With HSE06+SOC, we obtain for free carriers (electrons) in monoclinic As₂S₅ [No. 15] a Seebeck coefficient α for a doping density of 1e+18/cm³ at 300 K of -544 uV/K, a Seebeck coefficient α for a doping density of 1e+19/cm³ at 300 K of -353 uV/K, a Seebeck coefficient α for a doping density of 1e+20/cm³ at 300 K of -200 uV/K and a Seebeck coefficient α for a doping density of 1e+21/cm³ at 300 K of -71 uV/K.
Calculations on tetragonal AgCmSe₂ [No. 113] with r2SCAN+rVV10 yield an ab-plane effective electron mass of 0.34 m_0 and a conduction-band effective mass along c of 0.31 m_0.
With r2SCAN meta-GGA, we obtain for monoclinic La₃Pt₄Zn₇ [No. 12] a stiffness coefficient c11 of 143 GPa, a stiffness coefficient c12 of 74.9 GPa, a stiffness coefficient c13 of 66.5 GPa, a stiffness coefficient c22 of 146 GPa, a stiffness coefficient c23 of 93.4 GPa and a stiffness coefficient c33 of 127 GPa.
With DFT (PBEsol), we obtain for Be2Sn2P3As [C2] (-2.4% biaxial strain in the (001) plane) a lowest zone-center optical phonon frequency (negative if imaginary) of 87.61 cm^-1.
Calculations on trigonal CsPrGeI₆ [No. 149] with r2SCAN+rVV10 yield a shortest Ge–I distance of 3.01 Å, a shortest Pr–I distance of 3.14 Å and a shortest Cs–I distance of 3.75 Å.
With r2SCAN+rVV10, we obtain for Ba2N2Te [C2/c] a magnetic moment of 0.0 μB per atom.
Calculations on K3LaSm2S6 [C2/m] with r2SCAN+rVV10 yield a shortest Sm–S distance of 2.82 Å, a shortest La–S distance of 2.89 Å and a shortest K–S distance of 3.16 Å.
Calculations on rhombohedral NaBi₂FeO₆ [No. 146] with r2SCAN+U yield a calculated Eg of 1.0 eV.
Calculations on orthorhombic Ni₃Li [No. 25] with HSE06 hybrid DFT (remark: doubtful: it includes the strain energy of another functional's geometry) yield a ΔEf of 0.0 eV/atom.
Calculations on tetragonal LaNbGe [No. 129] with r2SCAN meta-GGA yield a free-carrier plasma frequency of 3.41 eV, a root mean square (RMS) electron velocity on the Fermi surface of 4.72 ×10⁵ m/s, a figure of merit ρ0λ of 22.1 ×10⁻¹⁶ Ω m², a smallest intraband plasma frequency of 1.72 eV, a highest plasma frequency ωp in any direction of 3.99 eV and a resistivity–mean free path product along the best axis of 16.2 ×10⁻¹⁶ Ω m².
Calculations on B19 TiAu martensite (biaxially strained by -2% in the (100) plane) with EAM (force field) yield a lowest zone-center optical phonon frequency (negative if imaginary) of 50.92 cm^-1.
Calculations on monoclinic Ta₃HfO₈ [No. 13] with DFT (PBEsol) yield a highest Gamma-point phonon wavenumber of the calculated cell of 628.9 cm^-1 and a total energy with respect to the I4/mmm-ordered phase of -16.86 meV atom⁻¹.
With r2SCAN+rVV10, we obtain for the orthorhombic LaRh(010)/cubic BaSnO₃(100) interface (remark: this method failed a lab check: work of separation) a W_sep of 3.64 J/m².
Calculations on monoclinic Ga₆Cr₄Se₁₅ [No. 8] with r2SCAN meta-GGA yield a mh* (3° from a) of 0.93 m_0, a mh* along b of 3.1 m_0 and a hole eff. mass (3° from ab-plane normal) of 8.6 m_0.
With r2SCAN+U, we obtain for Li4CrVO6 [C2] an energy above the convex hull of 80 meV atom⁻¹ and a density of 3.72 g cm⁻³.
With HSE06 hybrid DFT, we obtain for cubic Ta₂WRu [No. 225] a lowest zone-center optical phonon frequency (negative if imaginary) of 170.9 cm^-1.